Computed values

BaBeSi (Pnma)
functional: DFT (LDA)
cell volume (Z = 4): 287.6 Å³

Nb3Cr2In (P-1)
functional: DFT-r2SCAN
cell volume (72 atoms): 1221 Å³

LiCuPtI6 (C2)
functional: r²SCAN+rVV10
unit cell volume (Z = 2): 553.1 Å³

TiAlO3 (R32)
functional: DFT-PBEsol
cell volume (hexagonal axes, 30 atoms): 282.7 Å³

InBiO4 (Cmmm)
functional: MACE-MPA-0+D3(BJ) (machine-learned potential)
unit-cell volume (12 atoms): 165.3 Å³
volume per atom: 13.78 Å³

CdZnO2 (P-4m2)
functional: MACE-MPA-0 (machine-learned potential)
volume of the unit cell (4 atoms): 58.08 Å³

Al2Mo (Fmmm)
functional: DFT-PBEsol
unit cell volume: 183.9 Å³
number of atoms in the cell: 12

Y2GeSiO7 (Cm)
functional: r²SCAN+rVV10
unit-cell volume: 295.9 Å³
number of formula units Z: 2
volume per atom: 13.45 Å³

zincblende gallium nitride
functional: DFT-r2SCAN
cell volume V: 91.00 Å³
number of atoms in the cell: 8

Mg3PtSiS7 (P63)
functional: r²SCANh
unit cell volume: 475.2 Å³
number of formula units Z: 2

ScSbSe3 (P21/m)
functional: r²SCAN+D3(BJ)
volume of the unit cell: 262.0 Å³
number of formula units Z: 2
volume per atom: 26.20 Å³

rocksalt yttrium monoxide
functional: DFT-r2SCAN
conventional cell volume (Z = 4): 110.3 Å³
volume per atom: 13.79 Å³

cubic perovskite barium iridate
functional: DFT-PBEsol
unit cell volume (Z = 1): 64.31 Å³

Ba3Al2Si2 (Immm)
functional: DFT-r2SCAN
conventional cell volume: 442.0 Å³
number of formula units Z: 2

KCdNiCl6 (C2)
functional: r²SCAN+U+rVV10
volume of the conventional unit cell: 478.3 Å³
number of formula units Z: 2

TaMo4 (I4/m)
functional: DFT-r2SCAN
unit cell volume: 160.4 Å³
number of atoms in the cell: 10
volume per atom: 16.04 Å³